Computed values

## ZnIn$_2$SiP$_4$ [I$\bar{4}$2m, #121]
DFT-r2SCAN results
conventional cell volume (Z = 2): 354.9 Å³

## Sr$_8$MgAl$_3$Nb$_4$O$_{24}$ [P4/m, #83]
DFT-r2SCAN results
conventional cell volume (40 atoms): 481.6 Å³

## LiPtO$_6$Cl [P312, #149]
PET-OMAD-S (machine-learned potential) results
conventional cell volume (9 atoms): 94.99 Å³

## PbSnSe2 [Pmm2]
DFT-PBEsol results
conventional cell volume (Z = 1): 109.8 Å³